r²SCAN+rVV10 predicts that C14H26Cu2N4O10(11-1) (P-1, No. 2) (H (out of HO) termination above O (out of HO) and H2O) has a H surface-atom displacement along the outward normal, referenced to the slab center of 0.02 angstrom.
r²SCAN predicts that a dilute Bi impurity in double hexagonal close-packed lanthanum metal (remark: it replaces La) has an enthalpy of dissolution of the solute from its elemental form of -2.11 eV, a solution energy E_sol at solute saturation of 0.64 eV and a solute-induced volume change of -21.8 Å³ per solute atom.
r²SCAN+rVV10 predicts that CaTc2O8 (P-3m1, No. 164) has an E_ST (electron) of 0.40 eV, an electron polaron level below the CBM of 1.27 eV and an E_ST (electron localised on a metal or metalloid) of 0.40 eV.
r²SCAN predicts that the (110) surface of Ta5Ga2N (I4/mmm) has a workfunction of 3.85 eV.
r²SCAN gives Li8CoN3 (C2/m) a separation of the two highest valence bands in the VBM spin channel of 0.11 eV.
r²SCAN+rVV10 predicts that BaAg2SnTe3Se (P1) has a 45 component of the elastic stiffness tensor in Voigt notation of 1.8 GPa, a 46 component of the elastic stiffness tensor in Voigt notation of 3.1 GPa and a 56 component of the elastic stiffness tensor in Voigt notation of -2.9 GPa.
r²SCAN+SOC gives CsCl-type ScAu a DOS within ~0.4 eV of E_F of 0.706 states/eV per atom.
r²SCAN predicts that Hf2Ni2Ga(100) (P4/mbm, No. 127) (10.3 Å slab) has a surface energy of 2.29 J/m2.
r²SCAN shifted to the HSE06 gap gives Dy2OS2 (Pnma, No. 62) (remark: 4f levels left out) an energy at which direct absorption first reaches 1 per micrometre of 3.61 eV, a computed optical absorption onset relative to E_g of 0.48 eV, an energy at which direct absorption first reaches 10 per micrometre of 3.98 eV, a coefficient of direct absorption for 589 nm light of 0.00 per μm and an ideal PCE at 0.5 μm absorber thickness (direct transitions only) of 0.9 %.
r²SCAN gives VWIr2 (Cmmm) a V_zz(V) of -2.03 ×10²¹ V/m², a η of the EFG at V of 0.68, a V quadrupolar coupling magnitude of 2.55 MHz, a highest V NQR frequency of 0.520 MHz and a V_zz(W) of -6.79 ×10²¹ V/m².
r²SCAN+rVV10 gives SnAtCl (Pnma, No. 62) a volume per atom of 33.0 Å3/atom.
r²SCAN predicts that Cu5Ge (C2/m, No. 12) has a formation energy from the elements of 0.02 eV per atom.
r²SCAN+rVV10 gives a BaNbO3(111) (Pm-3m)/Pd2Si(11-21) (P-62m) stack a work of separation per unit area of 3.38 J/m2, a shortest film–substrate distance of 2.62 angstrom and a Φ(BaNbO3) − Φ(Pd2Si) of -0.94 eV.
LDA (VWN) gives WPdPt (Cmcm, No. 63) a DOS within ~0.2 eV of E_F of 0.633 states/eV per atom.
optB86b-vdW predicts that kawazulite (Bi2Te2Se) ([1-100] axis strained by +3%, remaining dimensions unchanged) has an energy difference ΔE with respect to the unstrained lattice of 6.317 meV/atom and a uniaxial normal stress (compression negative) of 2.040 GPa.
r²SCAN shifted to the HSE06 gap predicts that TaVIr2Ge2 (Pm) has a computed optical absorption onset relative to E_g of 0.67 eV, an energy at which direct absorption first reaches 10 per micrometre of 2.18 eV, a coefficient of direct absorption for 589 nm light of 5.3 per μm and an ideal PCE at 0.5 μm absorber thickness (direct transitions only) of 16.1 %.
r²SCAN predicts that ZrTaAl2 (Pnma) has a reflectivity (450 nm) of 47 %, a reflectivity (550 nm) of 50 %, a reflectivity (633 nm) of 51 % and a reflectivity (650 nm) of 51 %.
r²SCAN+rVV10 predicts that GaSiO3 (P43212, No. 96) has a density ρ of 3.23 g/cm3, an energy above the lowest-energy combination of other phases of 186 meV/atom and a cohesion energy of 5.64 eV per atom.
r²SCAN predicts that W3Ni2Ir2 (Cmmm, No. 65) has a Ni–Ni nearest-neighbor distance of 2.32 angstrom, a first-neighbor distance r(Ni–Ir) of 2.52 angstrom, a first-neighbor distance r(W–Ni) of 2.62 angstrom and a W–W nearest-neighbor distance of 2.70 angstrom.
r²SCAN+rVV10 gives amorphous 95Ta2O5–5Al2O3 (mol%) (remark: a learned potential made the glass) a density ρ of 7.29 g/cm3.
HSE06 gives HoOsGeH (P4/nmm, No. 129) a density ρ of 11.95 g/cm3 and an energy above the lowest-energy combination of other phases of 32 meV/atom.
r²SCAN predicts that WNi2Rh6 (C2/m, No. 12) has a slope of ln(magnetic moment) vs. ln(volume) of 10.3 and a bulk modulus (K) of 268 GPa.
r²SCAN + spin-orbit coupling gives electrons in BaGa4O7 (P63/m) a S at carrier concentration 1e+18 cm⁻³ and T = 300 K of -346 μV/K, a S at carrier concentration 1e+19 cm⁻³ and T = 300 K of -162 μV/K and a S at carrier concentration 1e+20 cm⁻³ and T = 300 K of -49 μV/K.
r²SCAN predicts that BaY2Mg2C3 (P1, No. 1) has a formation energy from the elements of -0.25 eV per atom.
r²SCAN gives the (11-20) surface of Y2SnC (R-3m) (3.6 Å film) a workfunction of 2.69 eV.
HSE06 + spin-orbit coupling gives CB electrons in YCuO3 (Pbcm, No. 57) a S at carrier concentration 1e+18 cm⁻³ and T = 300 K of -711 μV/K, a S at carrier concentration 1e+19 cm⁻³ and T = 300 K of -513 μV/K, a S at carrier concentration 1e+20 cm⁻³ and T = 300 K of -316 μV/K and a S at carrier concentration 1e+21 cm⁻³ and T = 300 K of -141 μV/K.
r²SCAN predicts that BiRuO4 (P21/c, No. 14) has a formation energy from the elements of -1.19 eV per atom.
r²SCAN predicts that SrCo2P4 (I4/mmm, No. 139) has a net spin moment of 0.10 μ_B/atom.
r²SCAN gives Nb3Ir (Pm-3n) a minimum optical phonon frequency ω_min at the Γ point (imaginary modes negative) of 112.9 cm-1.
r²SCAN gives triiron silicide (Fe3Si) (Pm-3m, No. 221) a V_zz(Fe) of -5.71 ×10²¹ V/m², a η of the EFG at Fe of 0.00 and a V_zz(Si) of 0.00 ×10²¹ V/m².
r²SCAN with HSE06 band edges gives the V_In defect in ScInO3 (R-3, No. 148) (under the most favorable growth conditions for the defect) (remark: further charges may be stable) a formation energy with the Fermi level at midgap of 3.29 eV.
r²SCAN predicts that MgIrTaO6 (P42nm, No. 102) has an antiferromagnetic-to-paramagnetic transition temperature of 88 K, a mean-field ordering temperature of 127 K, a Curie–Weiss temperature of -122 K, a magnon energy bandwidth of 38 meV, a highest magnon speed of 17 km/s and a lowest magnon velocity of 9.9 km/s.